| Compound | Space group | Functional | Remark | Result |
|---|---|---|---|---|
| monoclinic Nb<sub>8</sub>Mn<sub>12</sub>Be<sub>3</sub>Zn | P2/m | PBEsol | - | magnetic moment per formula unit 0.00 μB |
| UAs2 | P4/nmm | r²SCAN0 | in its own antiferromagnetic order | total spin moment 0.00 μB/formula unit |
| monoclinic WS<sub>4</sub> | Cm | r²SCAN+D4 | - | total magnetic moment 0.00 μB/formula unit |
| Cu2Co3Se4 | P-4m2 | r²SCAN | - | total spin moment 0.00 μB/formula unit |
| monoclinic Ca<sub>2</sub>MnTiO<sub>6</sub> | P2<sub>1</sub>/c | r²SCAN | - | magnetic moment per formula unit 0.00 μB |
| trigonal CsCrVCl<sub>6</sub> | P3m1 | r²SCAN+U+rVV10 | - | total spin moment 0.00 μB per formula unit |
| hexagonal Sr<sub>2</sub>Co<sub>6</sub>AlGa<sub>3</sub> | P-6m2 | r²SCAN | another spin order may be lower | magnetic moment 7.06 μB/formula unit |
| cubic AcGaO<sub>3</sub> | Pm-3m | r²SCAN+rVV10 | - | magnetic moment 0.00 μB/formula unit |